Computed values

When MgAlBO4 (Pnma) is measured, the refractive index is 1.686 (sinhalite, at 589 nm, mean of highest and lowest indices) and the refractive index is 1.685 (sinhalite, single crystal, at 589 nm, mean over directions). At the r2SCAN shifted to the HSE06 gap level, MgAlBO4 in Pnma shows a n (E ∥ a, λ = 589 nm) of 1.66, a real part of the refractive index for E ∥ b at 589 nm of 1.67 and a n (E ∥ c, λ = 589 nm) of 1.67.
According to r2SCAN+rVV10, CuLa₈Te₇ in Fm-3m has a ΔHf of -1.61 eV atom⁻¹.
At the r2SCAN level, Zn₄Mg₅Ba₂ in C2/m (remark: metallic, and in good metals electrons carry most of the heat) shows a Pugh ratio (K/G) of 2.56, a vl of 3.57 km/s, a transverse sound velocity of 1.81 km/s, a vm of 2.03 km/s, a Debye temperature (ΘD) of 201 K and a κL,min of 0.44 W/m·K.
At the r2SCAN level, PdRaO₃ in P6₃/mmc shows a me* of 1.30 m_0.